According to r²SCAN+rVV10 shifted to the HSE06 gap, K2GeI2Cl2 (I4/mmm) has a calculated offset of the absorption onset above the band gap of 0.00 eV, a direct absorption onset at α = 10 μm⁻¹ of 2.78 eV, a linear absorption coefficient (direct transitions, 589 nm) of 8.6 per μm and a limiting efficiency of a 0.5-micrometre-thick solar cell based on the direct absorption spectrum of 23.1 %.
At the r2SCAN level, Be2SiCN4 (I212121) shows a V/N of 7.5 Å3/atom.